crystal; space group; case; theory; remark; result
orthorhombic Cd₄TeSe₃; Pmm2; p-type conduction; r2SCAN with spin–orbit coupling; The undoped crystal's own electrons and holes change the coefficient by 10 μV/K or more up to 10¹⁸ per cm³ at 900 K, and the second set's often at heavier doping and lower temperature too. Those values hang on the gap, and on giving electrons and holes the same relaxation time. r2SCAN usually makes a gap too narrow. HSE06 gives these bands a gap of 1.16 eV; "maximum S²σ/τ at 300 K 6.3 ×10¹⁰ W/(m K² s); maximum S²σ/τ at 600 K 15 ×10¹⁰ W/(m K² s); maximum S²σ/τ at 900 K 25 ×10¹⁰ W/(m K² s)"
Be2SeS; I-42d; holes; r2SCAN with spin–orbit coupling; -; maximum power factor divided by relaxation time at 300 K with a Seebeck coefficient magnitude of at least 100 μV/K 9.9 ×10¹⁰ W/(m K² s)
sulvanite Cu₃NbTe₄; P-43m; p-type conduction; r2SCAN with spin–orbit coupling; The undoped crystal's own electrons and holes change the coefficient by 10 μV/K or more up to 10¹⁸ per cm³ at 900 K, and the second set's often at heavier doping and lower temperature too. Those values hang on the gap, and on giving electrons and holes the same relaxation time. r2SCAN usually makes a gap too narrow. HSE06 gives these bands a gap of 1.41 eV; "maximum S²σ/τ at 300 K 6.1 ×10¹⁰ W/(m K² s); maximum S²σ/τ at 600 K 20 ×10¹⁰ W/(m K² s); maximum S²σ/τ at 900 K 35 ×10¹⁰ W/(m K² s)"
tetragonal NbSiSb; P4/nmm; p-type conduction; r2SCAN with spin–orbit coupling; The undoped crystal's own electrons and holes change the coefficient by 10 μV/K or more up to 10²¹ per cm³ at 300 K, up to 10²¹ at 600 K and up to 10²¹ at 900 K, and the second set's often at heavier doping and lower temperature too. Those values, of which some even have their sign reversed, hang on the overlap, and on giving electrons and holes the same relaxation time. HSE06 gives these bands no gap; maximum S²σ/τ at 900 K 0.14 ×10¹⁰ W/(m K² s)
tetragonal Ba₉Ge₄O; I4/m; electron transport; HSE06 with spin–orbit coupling; -; maximum power factor divided by relaxation time at 300 K with a Seebeck coefficient magnitude of at least 100 μV/K 5.1 ×10¹⁰ W/(m K² s)
tetragonal Ba₃Zr₂S₇; I4/mmm; p-type conduction; r2SCAN with spin–orbit coupling; The undoped crystal's own electrons and holes change the coefficient by 10 μV/K or more up to 10¹⁸ per cm³ at 600 K and up to 10¹⁹ at 900 K, and the second set's often at heavier doping and lower temperature too. Those values, of which some even have their sign reversed, hang on the gap, and on giving electrons and holes the same relaxation time. r2SCAN usually makes a gap too narrow. HSE06 gives these bands a gap of 1.24 eV; maximum power factor divided by relaxation time at 300 K with a Seebeck coefficient magnitude of at least 100 μV/K 9.1 ×10¹⁰ W/(m K² s)
orthorhombic Mg₂SnO₄; Pbam; electron transport; r2SCAN with spin–orbit coupling; -; "maximum S²σ/τ at 600 K 6.6 ×10¹⁰ W/(m K² s); maximum S²σ/τ at 900 K 12 ×10¹⁰ W/(m K² s)"
defect chalcopyrite HgGa₂Te₄; -; p-type conduction; HSE06 with spin–orbit coupling; -; "maximum power factor divided by relaxation time at 300 K with a Seebeck coefficient magnitude of at least 100 μV/K 4.0 ×10¹⁰ W/(m K² s); maximum power factor divided by relaxation time at 600 K with a Seebeck coefficient magnitude of at least 100 μV/K 19 ×10¹⁰ W/(m K² s)"
monoclinic Mg₂HfTiN₄; P2/m; p-type conduction; HSE06 with spin–orbit coupling; -; "maximum S²σ/τ at 300 K 13 ×10¹⁰ W/(m K² s); maximum S²σ/τ at 600 K 42 ×10¹⁰ W/(m K² s); maximum S²σ/τ at 900 K 73 ×10¹⁰ W/(m K² s)"
rhombohedral Ba₄Nb₂TeO₁₂; R3m; p-type conduction; r2SCAN with spin–orbit coupling; The holes are so heavy that they may hop rather than move in bands, which the calculation assumes; "maximum S²σ/τ at 300 K 21 ×10¹⁰ W/(m K² s); maximum S²σ/τ at 600 K 25 ×10¹⁰ W/(m K² s); maximum S²σ/τ at 900 K 23 ×10¹⁰ W/(m K² s)"
monoclinic SrCa(O₂)₂; C2/m; p-type conduction; HSE06 with spin–orbit coupling; -; "maximum S²σ/τ at 300 K 22 ×10¹⁰ W/(m K² s); maximum S²σ/τ at 600 K 44 ×10¹⁰ W/(m K² s); maximum S²σ/τ at 900 K 54 ×10¹⁰ W/(m K² s)"
triclinic Cu₂ZnSnSe₃S; P1; p-type conduction; r2SCAN with spin–orbit coupling; The undoped crystal's own electrons and holes change the coefficient by 10 μV/K or more up to 10¹⁸ per cm³ at 300 K, up to 10¹⁹ at 600 K and up to 10²⁰ at 900 K, and the second set's often at heavier doping and lower temperature too. Those values, of which some even have their sign reversed, hang on the gap, and on giving electrons and holes the same relaxation time. r2SCAN usually makes a gap too narrow. HSE06 gives these bands a gap of 0.86 eV; "maximum S²σ/τ at 300 K 15 ×10¹⁰ W/(m K² s); maximum S²σ/τ at 600 K 43 ×10¹⁰ W/(m K² s); maximum S²σ/τ at 900 K 69 ×10¹⁰ W/(m K² s)"